First-principles data

hexagonal Rb2CmF6 [P-62m, No. 189] by r2SCAN => unit cell volume 147.9 Å³, number of atoms in the cell 9
orthorhombic EuRhGa [Pnma, No. 62] by PBE+U => unit cell volume (12 atoms) 253.7 Å³
rhombohedral lead hafnate [R-3, No. 148] by HSE06 => unit cell volume (hexagonal axes, Z = 6) 586.2 Å³
trigonal WRe2N [P3m1, No. 156] by r2SCAN => unit cell volume 50.00 Å³, number of formula units Z 1, volume per atom 12.50 Å³
orthorhombic WMnO4 [Cmmm, No. 65] by SevenNet-0 (machine-learned potential) => unit cell volume 148.0 Å³, number of formula units Z 2
triclinic YBeSiBO6 [P-1, No. 2] by r2SCAN => unit cell volume 179.8 Å³, number of formula units Z 2
KPdF4 [Cmcm] by r2SCAN => unit cell volume (24 atoms) 383.3 Å³, volume per atom 15.97 Å³
monoclinic AgAuSe4 [P21/m, No. 11] by r2SCAN => unit cell volume (12 atoms) 291.5 Å³
TiZnIn [P63/mmc] by PBEsol => unit cell volume (Z = 2) 102.9 Å³
tetragonal HfVO4 [P-4m2, No. 115] by MACE-MPA-0 (machine-learned potential) => unit cell volume 62.99 Å³, number of formula units Z 1
In5Sn3 [P4/mmm] by LDA => unit cell volume 200.8 Å³, number of atoms in the cell 8
tetragonal Cs3Mn2F7 [I4/mmm, No. 139] by PBE+U => unit cell volume (24 atoms) 459.6 Å³
YNi5 [P6/mmm] by PET-OMat-S (machine-learned potential) => unit cell volume (Z = 1) 80.88 Å³
Hg2AsBr [R3m] by RPBE => unit cell volume (hexagonal axes, 12 atoms) 454.2 Å³
rhombohedral Mg4HgSSe4 [R3m, No. 160] by r2SCAN => unit cell volume (hexagonal axes) 785.4 Å³, number of formula units Z 3
rhombohedral Sc4PdInAl2 [R-3m, No. 166] by r2SCAN => unit cell volume (hexagonal axes) 476.4 Å³, number of atoms in the cell 24, volume per atom 19.85 Å³
α-tin by r²SCANh => unit cell volume (8 atoms) 279.9 Å³, volume per atom 34.99 Å³
cubic ErYGaCd [F-43m, No. 216] by PET-OMat-S (machine-learned potential) => unit cell volume 386.4 Å³, number of formula units Z 4, volume per atom 24.15 Å³
rock-salt tin monoselenide by PBEsol => unit cell volume 209.8 Å³, number of formula units Z 4
rhombohedral Cr3N2 [R-3m, No. 166] by SevenNet-0 (machine-learned potential) => unit cell volume (hexagonal axes, Z = 3) 137.1 Å³
trigonal Mg3HgZn2Te6 [P3m1, No. 156] by HSE06 => unit cell volume (Z = 1) 389.2 Å³, volume per atom 32.43 Å³
tetragonal TiTaRu2 [P4/mmm, No. 123] by SevenNet-l3i5 (machine-learned potential) => unit cell volume (Z = 1) 61.33 Å³, volume per atom 15.33 Å³
monoclinic ordered Si0.5Ge0.5 [C2, No. 5] by r2SCAN => unit cell volume (20 atoms) 427.1 Å³, volume per atom 21.35 Å³
rock-salt nickel(II) oxide by r²SCAN+U => unit cell volume 73.20 Å³, number of atoms in the cell 8